First-principles data

At the PET-OMAD-S (machine-learned potential) level, Bi2Ir (Fm-3m) (remark: without LO-TO splitting) shows a highest zone-center phonon of 116 cm-1.
According to r2SCAN meta-GGA, a neutral P monovacancy (site 4 of 4) in monoclinic Ga₆P₄AsSb (Pm) (vs. pure elements, 24 atoms/cell) has a formation energy of 3.42 eV.
According to r2SCAN+rVV10, tetragonal SrPtBr₄ (I4̄m2) has an electron effective mass of 0.66 m_e.
According to r2SCAN+U, CoMn2O4 (P41) has a formation energy of -1.81 eV/atom.
At the r2SCAN meta-GGA level, rhombohedral FePd₂Ag (R3̄m) shows a log moment slope with log volume of 0.25 and a hydrostatic bulk modulus of 150 GPa.
According to r2SCAN+rVV10, monoclinic SbTeAt (C2/m) has an energy above hull of 0.0 meV/atom, a density of 6.89 g/cm³ and a formation energy with spin-orbit coupling of -0.163 eV/atom.
At the rev-vdW-DF2 level, orthorhombic Ba₃GaN (Imma) (non-spin-polarized) shows a density of 5.11 g/cm³ and a states at Fermi level of 1.274 per eV per atom.
According to vdW-DF2, MgGeN2 (R-3m) has a hole mass (harmonic mean over directions) of 1.097 m_e.
According to r2SCAN+U, NiSO4 (Pnma) has an electrons per atom (filled shells, Ni 3d) of 8.2, a band centre from the valence band top (filled shells, Ni 3d) of -2.55 eV, an electrons per atom (filled shells, S 3p) of 1.2, a band centre from the valence band top (filled shells, S 3p) of -6.56 eV, an electrons per atom (filled shells, O 2p) of 4.9 and a band centre from the valence band top (filled shells, O 2p) of -3.35 eV.
At the DFT-LDA level, a neutral vanadium monovacancy (next to 12 V and 2 Zn) in tetragonal V₈Zn (I4/mmm) (Zn-rich case, periodic cell with 27 atoms) (remark: doubtful: it includes the strain energy of another functional's geometry) shows a formation energy of 2.85 eV.
According to r2SCAN + spin-orbit coupling, electrons in TlHgCl3 (Pnma) has a Seebeck coefficient at 900 K (doping 1e+18 per cm³) of -674 μV/K, a Seebeck coefficient at 900 K (doping 1e+19 per cm³) of -476 μV/K, a Seebeck coefficient at 900 K (doping 1e+20 per cm³) of -279 μV/K and a Seebeck coefficient at 900 K (doping 1e+21 per cm³) of -97 μV/K.
At the r2SCAN meta-GGA level, orthorhombic TiNb₆Au (Amm2) shows a mean Bader basin volume (Ti) of 11.7 Å³, a mean Bader basin volume (Nb) of 17.7 Å³ and a mean Bader basin volume (Au) of 23.5 Å³.
At the r2SCAN meta-GGA level, the (112) surface of orthorhombic ZrNbSi (Pnma) shows a surface energy of 2.30 J/m2.
According to BEEF-vdW, RuIn3 (P42/mnm) has a formation energy of -0.11 eV/atom.
At the DFT-LDA level, cubic Ba₄As₃ (I4̄3d) shows a computed band gap of 0.00 eV.
At the r2SCAN with HSE06 band edges level, O-terminated diamond(001) covered by Pt₂Ge (remark: this method failed its lab check) shows an electron barrier of 2.70 eV and a hole barrier of 2.60 eV.
According to r2SCAN meta-GGA, tetragonal ordered Hf₀.₅Ti₀.₅N (I4₁/amd) has an electron phonon coupling lambda of 0.98, a three lowest branches share of lambda of 24 %, a superconducting temperature of 15 K, a superconducting temperature anisotropic of 16 K, a superconducting temperature by McMillan's formula of 16 K and a superconducting temperature by Allen and Dynes formula of 17 K.
At the r2SCAN + spin-orbit coupling level, rhombohedral Cu₂Cr₃HfSe₈ (R3̄m) shows an orbital moments (spins along c, Cu) of 0.006 μB, an orbital moments (spins along c, Hf) of -0.004 μB, an orbital moments (spins along a, Cu) of 0.005 μB and an orbital moments (spins along a, Hf) of -0.001 μB.
According to r2SCAN meta-GGA, monoclinic Cu₂ZnSiTe₂S₂ (C2) (T = 600 K) has a lattice thermal conductivity (a) of 2.7 W/(m K), a lattice thermal conductivity (b) of 2.7 W/(m K) and a lattice thermal conductivity (c) of 2.7 W/(m K).
At the r2SCAN+rVV10 level, Gd₂BiO₂(001) on an osmium diantimonide (010) substrate (remark: this method failed a lab check: work of separation) shows a work of separation of 2.06 J/m².
According to r2SCAN meta-GGA, monoclinic ordered In₀.₄Al₀.₆P (C2) has a lowest optical phonon at the zone centre (negative if imaginary) of 91.34 cm⁻¹.
At the r2SCAN+rVV10 level, tetragonal Tl₄OF₂ (I4̄2m) shows a mean Bader charge (Tl) of 0.70 e, a mean Bader charge (O) of -1.17 e and a mean Bader charge (F) of -0.81 e.
At the r2SCAN meta-GGA level, epsilon-Cu₃Sn (Cmcm) shows an electrons per atom (filled shells, Cu 3d) of 9.8, a band centre from the Fermi level (filled shells, Cu 3d) of -3.34 eV, an electrons per atom (filled shells, Sn 5s) of 1.5, a band centre from the Fermi level (filled shells, Sn 5s) of -8.08 eV, an electrons per atom (filled shells, Sn 5p) of 3.4 and a band centre from the Fermi level (filled shells, Sn 5p) of -4.00 eV.
According to r2SCAN + spin-orbit coupling, CoNi2RhIr (P21/m) has a spin magnetisation of 0.90 T.
At the r2SCAN with HSE06 band edges level, F on O's site in M'-YTaO4 (P2/c) (site 4g at 0.25 0.08 0.6) (remark: further charges may be stable) shows an emission width at 300 K (hole capture at charge 0) of 0.66 eV.
According to HSE06 hybrid DFT, a complex of substitutional Ge on the La site and substitutional F on the O site in hexagonal lanthanum(III) oxide (P3̄m1) (remark: the host may rearrange around F_O–Ge_La(-2)) has a net spin moment (charge -2) of 0 μB.
According to r2SCAN meta-GGA, La2Pd2O7 (Fd-3m) has a vibrational free energy (50 K) of 62 meV/atom, a vibrational free energy (100 K) of 60 meV/atom, a vibrational free energy (200 K) of 51 meV/atom, a vibrational free energy (298 K) of 34 meV/atom, a vibrational free energy (600 K) of -56 meV/atom and a vibrational free energy (1000 K) of -231 meV/atom.
At the r2SCAN meta-GGA level, orthorhombic Ta₅VW₆ (Immm) shows a colour CIELAB (L*) of 77, a colour CIELAB (a*) of 2, a colour CIELAB (b*) of 0.00 and a colour CIELAB (C*) of 2.
According to r2SCAN meta-GGA, monoclinic Li₂Cu₂PuS₄ (C2/m) has a field gradient Vzz (Li) of 0.172 ×10²¹ V/m², a field gradient's asymmetry (Li) of 0.19, a quadrupole coupling size (Li) of 0.166 MHz, a highest NQR line (Li) of 0.084 MHz, a field gradient Vzz (Cu) of -0.23 ×10²¹ V/m² and a field gradient's asymmetry (Cu) of 0.60.
According to r2SCAN meta-GGA, tetragonal BaLa₂F₈ (P4/mmm) has an electrons per atom (filled shells, Ba 5p) of 5.9, a band centre from the valence band top (filled shells, Ba 5p) of -8.37 eV, an electrons per atom (filled shells, La 5d) of 0.9, a band centre from the valence band top (filled shells, La 5d) of -1.86 eV, an electrons per atom (filled shells, La 4f) of 0.2 and a band centre from the valence band top (filled shells, La 4f) of -0.98 eV.
At the PBE0 level, a Hf monovacancy in tetragonal hafnium orthosilicate (I4₁/amd) (remark: v_Hf(-4) may not be converged) shows a transition level above valence band (-2/-4) of 2.53 eV.
According to r2SCAN shifted to the HSE06 gap, monoclinic CsEuW₂O₈ (C2/c) has a refractive index at 589 nm (at 26° from c) of 2.06, a refractive index at 589 nm (at 14° from a) of 2.11 and a refractive index at 589 nm (along b) of 2.13.